Within r2SCAN, a neutral Ir vacancy in Gd6IrO12 (R-3) (Ir-rich) is found to have a ΔE_f without atomic relaxation of 12.24 eV and a change in net magnetisation of 1 μ_B.

Within r2SCAN, CaLaIn intermetallic (P3m1, trigonal) is found to have a plasma frequency of 0.72 eV, a Fermi velocity v_F (rms) of 2.57 ×10⁵ m/s, a ρ_0 × λ of 279 ×10⁻¹⁶ Ω m², a smallest intraband plasma frequency of 0.68 eV, a largest principal value of ω_p of 0.74 eV and an electrical resistivity times electron mean free path (ρ·λ) for transport along the best axis of 275 ×10⁻¹⁶ Ω m².